| Compound | Symmetry | Case | Method | Result |
|---|---|---|---|---|
| GaCoCe | C2/m | - | r2SCAN | energy above hull 0.0 meV/atom; cohesive energy 4.37 eV/atom; states at Fermi level 0.64 per eV per atom; unenhanced Sommerfeld coefficient 4.50 mJ/(mol K²); density 8.20 g/cm³ |
| InAgPd2Sc4 | R-3m | - | r2SCAN | energy above hull 44 meV/atom; cohesive energy 4.33 eV/atom; states at Fermi level 0.62 per eV per atom; unenhanced Sommerfeld coefficient 11.60 mJ/(mol K²); density 6.56 g/cm³ |
| ordered In0.5Ga0.5Pb | P4/nmm | - | a learned potential, harmonic, on a structure that the potential relaxed and DFT didn't | ratio of the lowest phonon gap's upper edge to its lower (1 if there is no gap) by a learned potential 1; zero-point energy by a learned potential 11.1 meV per atom; vibrational entropy at 298 K by a learned potential 119.8 J/(mol K) |
| Ga4Au3PtBa2 | P-4m2 | - | r2SCAN | energy above hull 23 meV/atom; cohesive energy 3.82 eV/atom; states at Fermi level 0.52 per eV per atom; unenhanced Sommerfeld coefficient 12.1 mJ/(mol K²); density 9.95 g/cm³; formation energy with spin-orbit coupling -0.682 eV/atom |
| Ti2ZrAs | Cmcm | - | r2SCAN | energy above hull 21 meV/atom; cohesive energy 5.29 eV/atom; states at Fermi level 0.66 per eV per atom; unenhanced Sommerfeld coefficient 6.24 mJ/(mol K²); density 6.10 g/cm³ |
| SnIrFeMo | R3m | - | PBEsol+DMFT | electronic heat capacity coefficient γ 19.708 mJ/(mol K²) |
| MnTeSe | P3m1 | - | r2SCAN+rVV10 | energy above hull 78 meV/atom; cohesive energy 3.43 eV/atom; states at Fermi level 0.36 per eV per atom; unenhanced Sommerfeld coefficient 2.55 mJ/(mol K²); density 6.18 g/cm³; formation energy with spin-orbit coupling -0.545 eV/atom |
| RuTlCs2F6 | Fm-3m | (110)-oriented surface, 9.8 Å thick layer | PBEsol+DMFT | electronic heat capacity coefficient γ 41.54 mJ/(mol K²) |
| Y7C2Sb3 | Cmmm | - | r2SCAN | energy above hull 94 meV/atom; cohesive energy 5.14 eV/atom; states at Fermi level 0.53 per eV per atom; unenhanced Sommerfeld coefficient 14.9 mJ/(mol K²); density 5.80 g/cm³; formation energy with spin-orbit coupling -0.834 eV/atom |
| CoPd2 | C2/m | (100) surface, 4.8 Å film | PBEsol+DMFT | electronic heat capacity coefficient γ 105.18 mJ/(mol K²) |
| ScSbO4 | Cmmm | - | PET-OMAD-S (machine-learned potential) | lowest optical phonon at the zone centre (negative if imaginary) 69.99 cm⁻¹; mean linear thermal expansion coefficient at 300 K 5.288 10⁻⁶/K; mean Grüneisen parameter at 300 K 1.036; heat capacity at constant pressure at 300 K 113.28 J/(mol K); entropy at 298.15 K 106.32 J/(mol K) |
| Al6WZr | P4/mmm | - | r2SCAN | energy above hull 30 meV/atom; cohesive energy 4.73 eV/atom; states at Fermi level 0.31 per eV per atom; unenhanced Sommerfeld coefficient 5.92 mJ/(mol K²); density 5.67 g/cm³; formation energy with spin-orbit coupling -0.324 eV/atom |
| Au2Pd2V | I4/mmm | - | r2SCAN | cohesive energy 4.13 eV/atom; states at Fermi level 0.71 per eV per atom; unenhanced Sommerfeld coefficient 8.40 mJ/(mol K²); density 13.83 g/cm³; formation energy with spin-orbit coupling -0.184 eV/atom |
| MoNiSi2 | P4/nmm | - | PBEsol | lowest optical phonon at the zone centre (negative if imaginary) 146.7 cm⁻¹; mean linear thermal expansion coefficient at 300 K 6.616 10⁻⁶/K; mean Grüneisen parameter at 300 K 1.502; heat capacity at constant pressure at 300 K 86.04 J/(mol K); entropy at 298.15 K 86.92 J/(mol K) |
| Cu2STe | P-4m2 | +2.4% biaxial strain in the (100) plane | PBEsol+DMFT | electronic heat capacity coefficient γ 5.440 mJ/(mol K²) |
| CuPt6Ba2Si | R-3m | - | r2SCAN | energy above hull 81 meV/atom; cohesive energy 5.37 eV/atom; states at Fermi level 0.35 per eV per atom; unenhanced Sommerfeld coefficient 8.2 mJ/(mol K²); density 12.27 g/cm³; formation energy with spin-orbit coupling -0.652 eV/atom |
| Al2Zn5S8 | I-4m2 | - | r2SCAN | vibrational entropy (50 K) 38 J/(mol K); vibrational entropy (100 K) 123 J/(mol K); vibrational entropy (200 K) 285 J/(mol K); vibrational entropy (298 K) 408 J/(mol K); vibrational entropy (600 K) 652 J/(mol K); vibrational entropy (1000 K) 838 J/(mol K) |
| TaVP2 | Imm2 | - | PBEsol+DMFT | electronic heat capacity coefficient γ 1.380 mJ/(mol K²) |
| CoK2I5 | I4mm | - | r2SCAN+U+rVV10 | energy above hull 114 meV/atom; states at Fermi level 0.11 per eV per atom; unenhanced Sommerfeld coefficient 2.16 mJ/(mol K²); density 4.02 g/cm³; formation energy with spin-orbit coupling -0.838 eV/atom |
| Pt2Ta | I4/mmm | - | PBEsol | entropy at 298.15 K 127.56 J/(mol K) |
| AlPtLaSi2 | I4mm | - | r2SCAN | energy above hull 83 meV/atom; cohesive energy 5.39 eV/atom; states at Fermi level 0.34 per eV per atom; unenhanced Sommerfeld coefficient 4.05 mJ/(mol K²); density 7.27 g/cm³; formation energy with spin-orbit coupling -0.874 eV/atom |
| AuLa | Pnma | - | r2SCAN | isochoric heat capacity (50 K) 33.2 J/(mol K); isochoric heat capacity (100 K) 44.6 J/(mol K); isochoric heat capacity (200 K) 48.4 J/(mol K); isochoric heat capacity (298 K) 49.2 J/(mol K); isochoric heat capacity (600 K) 49.8 J/(mol K); isochoric heat capacity (1000 K) 49.8 J/(mol K) |
| Li4CeSc3S8 | R-3m | - | r2SCAN | energy above hull 40 meV/atom; cohesive energy 4.88 eV/atom; states at Fermi level 0.12 per eV per atom; unenhanced Sommerfeld coefficient 4.3 mJ/(mol K²); density 3.04 g/cm³ |
| ZnBaSi | P63/mmc | - | r2SCAN | isochoric heat capacity (50 K) 29.4 J/(mol K); isochoric heat capacity (100 K) 52.5 J/(mol K); isochoric heat capacity (200 K) 67.2 J/(mol K); isochoric heat capacity (298 K) 71.1 J/(mol K); isochoric heat capacity (600 K) 73.8 J/(mol K); isochoric heat capacity (1000 K) 74.4 J/(mol K) |
| YIr3B2 | P6/mmm | - | r2SCAN | specific heat at 300 K 0.195 J/(g K); electrons part of heat capacity 1.2 J/(mol K) |
| CuMg14Sb | P-6m2 | - | r2SCAN | energy above hull 91 meV/atom; cohesive energy 1.91 eV/atom; states at Fermi level 0.39 per eV per atom; unenhanced Sommerfeld coefficient 14.7 mJ/(mol K²); density 2.53 g/cm³; formation energy with spin-orbit coupling -0.007 eV/atom |
| GaPt4Sr2Sb3 | P-4m2 | - | r2SCAN | energy above hull 28 meV/atom; cohesive energy 4.56 eV/atom; states at Fermi level 0.49 per eV per atom; unenhanced Sommerfeld coefficient 11.5 mJ/(mol K²); density 10.32 g/cm³; formation energy with spin-orbit coupling -0.850 eV/atom |
| Ba6As2IBr3 | C2/m | - | r2SCAN+rVV10 | energy above hull 22 meV/atom; cohesive energy 3.96 eV/atom; states at Fermi level 0.36 per eV per atom; unenhanced Sommerfeld coefficient 10.2 mJ/(mol K²); density 4.92 g/cm³; formation energy with spin-orbit coupling -1.839 eV/atom |
| L12 Ru3Nb | - | - | PBEsol+DMFT | electronic heat capacity coefficient γ 12.068 mJ/(mol K²) |
| Ni2Sc3Y | Pmc21 | - | r2SCAN | energy above hull 52 meV/atom; cohesive energy 4.52 eV/atom; states at Fermi level 0.89 per eV per atom; unenhanced Sommerfeld coefficient 12.60 mJ/(mol K²); density 4.60 g/cm³ |
| Ag3Co4Ti | I4/mmm | - | PBEsol+DMFT | electronic heat capacity coefficient γ 130.64 mJ/(mol K²) |
| Cu4Au | C2/m | - | r2SCAN | energy above hull 37 meV/atom; cohesive energy 3.80 eV/atom; states at Fermi level 0.26 per eV per atom; unenhanced Sommerfeld coefficient 3.10 mJ/(mol K²); density 11.72 g/cm³; formation energy with spin-orbit coupling -0.006 eV/atom |